Calculated properties

Task: estimate the r²SCAN+rVV10 result for Tl2Hg2UI6 (C2/m).
Answer: valence-band hole effective mass at an angle of 4° to c 1.1 mₑ, b-axis hole effective mass 3.5 mₑ and hole eff. mass (4° from bc-plane normal) 8.7 mₑ

Task: estimate the r²SCAN result for the (0001) face of kagome Sn2Fe3 (Sn-terminated, with Sn beneath).
Answer: electron work function 4.54 eV

Q: What does r²SCAN give for Cd2Ge2PSb3 (C2)?
A: The VRH shear modulus G is 25.51 GPa, the aggregate Young's modulus Y (VRH) is 65.74 GPa, the ν_VRH is 0.288, the longitudinal sound speed in the polycrystalline material is 3.959 km s⁻¹, the S-wave velocity of the polycrystalline material is 2.159 km s⁻¹ and the Debye temperature from elastic wave velocities is 233.2 K.

Q: What does HSE give for calcium tin lead telluride (Ca3Sn2PbTe6) (C2/m, monoclinic) (-0.5% (001) biaxial strain) (remark: without LO-TO splitting)?
A: The ω_max(Γ) is 167 cm⁻¹.

Q: What does HSE12s give for a freestanding sheet of TlCaSCl (bilayer, parallel stacking, Tl over Cl)?
A: The computed band gap is 1.45 eV.

Q: What does r²SCAN give for Ni6Ca3SiB2 (R-3m, rhombohedral)?
A: The resistivity–mean free path product along the worst axis is 32.0 ×10⁻¹⁶ Ω m².

Task: estimate the r²SCAN+U result for MnP4O12 (P21, monoclinic).
Answer: Curie transition temperature 3.9 K, mean-field estimate of the ordering temperature 6.1 K, paramagnetic Curie temperature θp 6.1 K, spin-wave bandwidth 2.2 meV, spin stiffness D 5.4 meV Å² and exchange stiffness constant Aex 0.03 pJ/m

Q: What does r²SCAN+rVV10 give for PbKAsF6 (P3, trigonal)?
A: The me* (∥ ab) is 1.5 mₑ and the electron mass parallel to the c-axis is 0.92 mₑ.

Task: estimate the r²SCAN+U result for InV2O6 (P-1) (at 600 K).
Answer: Λ_median of heat-carrying phonons 11 nm, median velocity of the phonons responsible for heat conduction 3.2 km s⁻¹ and median relaxation time τ of the heat carriers 3.1 ps

Task: estimate the r²SCAN result for Sc4NiCu2Ag intermetallic (R-3m, rhombohedral).
Answer: formation energy from the elements -0.30 eV atom⁻¹

Task: estimate the r²SCAN+rVV10 result for Fd-3m ScNi2(100) on 4H SiC(10-10).
Answer: minimum interfacial distance 2.03 Å and interfacial dipole -1.53 eV

Q: What does r²SCAN give for nickel aluminum silicide (Ni15Al4Si) (P4/mmm, tetragonal)?
A: The shear modulus of elasticity is 103 GPa, the modulus of elasticity in tension is 266 GPa, the Poisson's ratio is 0.29, the crystal density is 7.78 g cm⁻³, the bulk modulus (K) is 209 GPa and the universal elastic anisotropy index is 1.2.

Task: estimate the strained cells' stresses (r²SCAN+rVV10) result for Bi2OSe2 (P4/nmm) (temperature: 300, carriers: electrons, doping: 19).
Answer: longitudinal elastic modulus (AMSET input) 98 GPa

Q: What does HSE give for a substitutional Li impurity at the Zn site in KZn2BO3Cl2 (R32, rhombohedral) (remark: further charges may be stable)?
A: The acceptor ionization energy (0/-) is 0.97 eV and the Ec − ε(0/-) is 4.62 eV.

Task: estimate the r²SCAN result for YPt4Au8 (I4/mmm).
Answer: real part of the dielectric constant at a wavelength of 633 nm -3.4 and imaginary part of the dielectric function at 633 nm 20

Q: What does r²SCAN give for the (001) face of scandium iridium silicide (ScIr2Si2) (I4/mmm, tetragonal)?
A: The surface formation energy is 1.59 J/m2.